With r²SCAN, we obtain for B2 rhodium aluminide a volume of the conventional unit cell of 26.41 Å³ and a number of atoms in the cell of 2.
Calculations on Ti5W intermetallic (P4/mmm) with PET-OMat-S (machine-learned potential) yield a volume of the conventional unit cell (Z = 1) of 102.2 Å³.
Calculations on CsK3H4S2Se2 (P1) with r²SCAN yield a volume of the conventional unit cell of 322.0 Å³ and a number of formula units Z of 1.
Calculations on hexagonal close-packed tantalum with revTPSS yield a volume of the conventional unit cell (2 atoms) of 36.40 Å³.
With r²SCAN, we obtain for Y5RhAg4 (P4/mmm) a volume of the conventional unit cell (Z = 1) of 229.9 Å³.
With r²SCAN, we obtain for copper(I) oxide (Cu2O) (I41/amd) a volume of the conventional unit cell of 139.1 Å³, a number of formula units Z of 4 and a volume per atom of 11.59 Å³.
With r²SCAN, we obtain for Pb2SnSSe2 (I4mm) a volume of the conventional unit cell of 337.1 Å³, a number of atoms in the cell of 12 and a volume per atom of 28.09 Å³.
With GGA-PBE, we obtain for platinum iridium silicide (Pt3IrSi4) (Pm) a volume of the conventional unit cell of 120.7 Å³, a number of atoms in the cell of 8 and a volume per atom of 15.09 Å³.
Calculations on Pt2Cu3 intermetallic (C2/m) with EAM (force field) yield a volume of the conventional unit cell of 123.7 Å³ and a number of atoms in the cell of 10.
With PET-OMAD-S+D3(BJ) (machine-learned potential), we obtain for SnSi2Ge3N8 (Pm) a volume of the conventional unit cell of 169.9 Å³ and a number of formula units Z of 1.
Calculations on cesium scandium selenide (CsScSe2) (R-3m) with r²SCAN yield a volume of the conventional unit cell (hexagonal axes) of 351.5 Å³ and a number of formula units Z of 3.
With r²SCAN+rVV10, we obtain for francium copper gold sulfide (FrCuAu2S2) (C2/m) a volume of the conventional unit cell of 336.5 Å³ and a number of atoms in the cell of 12.
Calculations on Cu2CdP8 (C2/c) with r²SCAN+rVV10 yield a volume of the conventional unit cell of 809.2 Å³ and a number of atoms in the cell of 44.
With GGA-PBEsol, we obtain for calcium magnesium selenide (CaMgSe2) (R3m) a volume of the conventional unit cell (hexagonal axes) of 273.2 Å³ and a number of atoms in the cell of 12.
Calculations on L10 PdZn (P4/mmm) with r²SCAN+rVV10 yield a volume of the conventional unit cell (2 atoms) of 27.48 Å³ and a volume per atom of 13.74 Å³.
With HSE, we obtain for Mg3ZnSe4 (R-3m) a volume of the conventional unit cell (hexagonal axes, 24 atoms) of 479.1 Å³.
With r²SCAN, we obtain for strontium lead tin oxide (Sr2PbSnO6) (Fm-3m) a volume of the conventional unit cell of 571.8 Å³ and a number of formula units Z of 4.
With TPSS, we obtain for CsRbAgAsCl6 (F-43m) a volume of the conventional unit cell of 1152 Å³ and a number of formula units Z of 4.
Calculations on AcCd2Zn2 intermetallic (I4/mmm) with r²SCAN yield a volume of the conventional unit cell of 234.6 Å³ and a number of atoms in the cell of 10.
With r²SCAN+rVV10, we obtain for Sn3P4O12F6 (P-1) a volume of the conventional unit cell of 375.8 Å³ and a number of formula units Z of 1.
Calculations on scandium oxyorthosilicate (Sc2SiO5) (C2/c) with HSE yield a volume of the conventional unit cell (96 atoms) of 1156 Å³.
Calculations on Cs3Fe3O2Cl8 (Imm2) with r²SCAN+U yield a volume of the conventional unit cell of 1184 Å³ and a number of atoms in the cell of 32.
With r²SCAN, we obtain for Pd3Au2Al intermetallic (Cmmm) a volume of the conventional unit cell of 373.4 Å³ and a number of atoms in the cell of 24.
With r²SCAN+rVV10, we obtain for ReMoO6 (P4/mmm) (remark: doubtful: the cells may differ in a second way, such as a distortion that only some of them made, so their differences needn't come from the stated change) a volume of the conventional unit cell of 106.5 Å³ and a number of atoms in the cell of 8.